We ran r²SCAN+rVV10 with HSE06 band edges on P213 RhSi(100) on I-42m Zr3GeO8(101) (remark: this method failed a lab check: a barrier's change between two metals on one substrate) and found that its n-SBH is 1.92 eV and its p-SBH is 3.80 eV.
When YPd8Zn2 in C2/m, monoclinic is calculated with r²SCAN, the lightness (L*) is 81, the CIE a* is 0.00, the color parameter b* is 3 and the CIE 1976 a,b chroma is 3.
When Mg3MnTe4 in P-4m2 is calculated with r²SCAN+rVV10, the nearest-neighbour Mn–Te distance is 2.73 angstrom and the nearest-neighbour Mg–Te distance is 2.78 angstrom.
When N on Te's site in Cu2Al2TeS3 in C2 is calculated with r²SCAN with HSE06 band edges (remark: further charges may be stable), the emission FWHM at 300 K for electron capture in charge state 0 is 0.24 eV.